Calculated properties

At the r2SCAN+rVV10 level, vanadium oxytrifluoride (space group Cm, monoclinic) shows a valence band DOS mass of 6.2 mₑ, a Nv at 300 K of 3.9e+20 cm^-3 and an energy separation ΔE to the next valence band of 0.19 eV.